DFT results

r²SCAN+rVV10 run on SrCa2Sb2 (P-3m1) finished: hole mass (in the ab plane) = 1.8 m_e, hole mass (along c) = 0.28 m_e
r²SCAN run on Cs4BaP6O18 (P31c, no. 159) finished: hole mass (in the ab plane) = 33 m_e, hole mass (along c) = 26 m_e
r²SCAN run on CsBe2(BO3)F2 (R32, no. 155) finished: hole mass (in the ab plane) = 2.5 m_e
r²SCAN+rVV10 run on C12H13ClN2O (Pmn2_1, no. 31) finished: hole mass (along a) = 1.2 m_e
r²SCAN+rVV10 run on Au(AsF6)F (P2_1/c, no. 14) finished: hole mass (along c) = 1.8 m_e
r²SCAN+rVV10 run on Rb3Sc2UTe6 (C2/m, no. 12) finished: hole mass (along b) = 2.9 m_e, hole mass (along a) = 2.9 m_e
r²SCAN+rVV10 run on Ba3Se2Br2 (C2/m, no. 12) finished: hole mass (along b) = 1.6 m_e, hole mass (along a) = 1.6 m_e, hole mass (normal to the ab plane) = 44 m_e
r²SCAN+rVV10 run on ramanite-(Cs) (CsB5O6(OH)4·2H2O) finished: hole mass (at 2° from c) = 12 m_e, hole mass (along b) = 17 m_e, hole mass (at 2° from the normal to the bc plane) = 21 m_e
r²SCAN run on NpTa4O12 (I4/mmm, no. 139) finished: hole mass (along c) = 18 m_e
r²SCAN run on Th2N2Te (I4/mmm, no. 139) finished: hole mass (in the ab plane) = 0.41 m_e, hole mass (along c) = 1.0 m_e
r²SCAN run on Ca3AlAs3 (Pnma, no. 62) finished: hole mass (along b) = 0.40 m_e, hole mass (along c) = 0.82 m_e, hole mass (along a) = 1.3 m_e
r²SCAN run on BaTiO3 (C222_1, no. 20) finished: hole mass (along b) = 2.3 m_e, hole mass (along a) = 2.3 m_e, hole mass (along c) = 3.5 m_e